Computed values

Task: estimate the DFT-r2SCAN result for the Pd-Ag-Zn-Ga compound Pd4Ag2ZnGa in #123.
Answer: volume of the conventional unit cell 120.6 Å³, number of formula units Z 1 and volume per atom 15.07 Å³

Q: What does DFT-HSE06 give for Na2CO3 in #189?
A: The volume of the conventional unit cell (Z = 1) is 66.54 Å³.

Task: estimate the SevenNet-l3i5 (machine-learned potential) result for orthorhombic CaFeO3.
Answer: volume of the conventional unit cell 224.1 Å³ and number of atoms in the cell 20

Task: estimate the revTPSS result for the Ta-W-Mo compound TaW4Mo3 in #65.
Answer: volume of the conventional unit cell 252.2 Å³ and number of formula units Z 2

Q: What does PET-MAD-S 1.6 (machine-learned potential) give for the Ba-Au compound Ba2Au in #64?
A: The volume of the conventional unit cell is 572.9 Å³ and the number of formula units Z is 4.

Q: What does DFT-PBEsol give for K2AuAs (potassium gold arsenide) in #63?
A: The volume of the conventional unit cell (16 atoms) is 461.0 Å³.

Task: estimate the HSEsol result for Tl2GeO3 in #194.
Answer: volume of the conventional unit cell 726.8 Å³ and number of atoms in the cell 36

Q: What does DFT-PBE give for Zn4Bi3Sb (zinc bismuth antimonide) in #187?
A: The volume of the conventional unit cell is 201.9 Å³ and the number of atoms in the cell is 8.

Q: What does PET-OMat-S (machine-learned potential) give for HfZr3V4Ge4 in I4mm?
A: The volume of the conventional unit cell is 406.1 Å³ and the number of formula units Z is 2.

Q: What does DFT-r2SCAN give for Ba3Sc2Cr2As2O5 in #139?
A: The volume of the conventional unit cell is 502.6 Å³ and the number of formula units Z is 2.

Task: estimate the DFT-r2SCAN result for Ca3Hf7C5O3N2 in #123.
Answer: volume of the conventional unit cell 252.8 Å³ and number of atoms in the cell 20

Task: estimate the DFT-PBEsol result for Cu2MnF6 (copper manganese fluoride) in #12.
Answer: volume of the conventional unit cell (Z = 2) 201.1 Å³

Task: estimate the r²SCAN+U result for CaMg2NpO6 (calcium magnesium neptunium oxide) in #146.
Answer: volume of the conventional unit cell (hexagonal axes, Z = 3) 371.7 Å³

Task: estimate the MACE-MPA-0 (machine-learned potential) result for the Rh-Pt-Cu-Al compound RhPtCu2Al8 in #21.
Answer: volume of the conventional unit cell (Z = 2) 370.0 Å³ and volume per atom 15.42 Å³

Task: estimate the optPBE-vdW result for the Zr-Pd-Ag compound Zr4PdAg in #65.
Answer: volume of the conventional unit cell 251.4 Å³ and number of atoms in the cell 12

Q: What does DFT-PBEsol give for the Mg-Zr-Zn compound MgZrZn in #129?
A: The volume of the conventional unit cell is 114.5 Å³ and the number of atoms in the cell is 6.

Q: What does DFT-HSE06 give for the La-Au-Ag compound LaAu4Ag in #216?
A: The volume of the conventional unit cell is 493.4 Å³ and the number of atoms in the cell is 24.

Q: What does DFT-r2SCAN give for Cd3SSe2 in #186?
A: The volume of the conventional unit cell (12 atoms) is 332.1 Å³.

Task: estimate the PET-MAD-S 1.6 (machine-learned potential) result for ordered YSc0.5In0.5N2 in #123.
Answer: volume of the conventional unit cell 107.5 Å³, number of atoms in the cell 8 and volume per atom 13.44 Å³

Task: estimate the DFT-PBE result for RuPtGeSi in #4.
Answer: volume of the conventional unit cell (Z = 2) 115.3 Å³

Q: What does MACE-MPA-0 (machine-learned potential) give for the Cu-Sn compound Cu3Sn in #194?
A: The volume of the conventional unit cell is 116.0 Å³, the number of atoms in the cell is 8 and the volume per atom is 14.50 Å³.

Q: What does HISS+SOC give for TaAg2Al2Ge (tantalum silver aluminum germanide) in #139?
A: The volume of the conventional unit cell (24 atoms) is 407.5 Å³.

Q: What does PET-OMAD-S (machine-learned potential) give for Cs2MgI2Cl2 in #139?
A: The volume of the conventional unit cell (Z = 2) is 499.5 Å³ and the volume per atom is 35.68 Å³.

Task: estimate the DFT-PBEsol result for ZrSiO4 in P21/m.
Answer: volume of the conventional unit cell 128.7 Å³ and number of formula units Z 2

Q: What does DFT (LDA) give for TaNbO5 in Pmc21?
A: The volume of the conventional unit cell (Z = 2) is 226.1 Å³.

Q: What does DFT-r2SCAN give for Gd2NiSi2 (gadolinium nickel silicide) in #12?
A: The volume of the conventional unit cell (20 atoms) is 386.2 Å³.

Q: What does DFT-r2SCAN give for Na2TaAsO6 in #148?
A: The volume of the conventional unit cell (hexagonal axes) is 316.4 Å³ and the number of atoms in the cell is 30.

Q: What does DFT-r2SCAN give for Ba4YPd3O12 (barium yttrium palladium oxide) in #166?
A: The volume of the conventional unit cell (hexagonal axes, Z = 3) is 885.6 Å³.

Task: estimate the DFT-r2SCAN result for LiAm(CN2)2 in #11.
Answer: volume of the conventional unit cell (Z = 2) 193.4 Å³

Task: estimate the DFT (LDA) result for Ti3Ir2NiSi3 (titanium iridium nickel silicide) in #189.
Answer: volume of the conventional unit cell 120.5 Å³, number of formula units Z 1 and volume per atom 13.39 Å³

Q: What does DFT-r2SCAN give for Si39C41 in #111?
A: The volume of the conventional unit cell (80 atoms) is 816.8 Å³.

Q: What does DFT-r2SCAN give for TiOF in #123?
A: The volume of the conventional unit cell (Z = 1) is 32.07 Å³.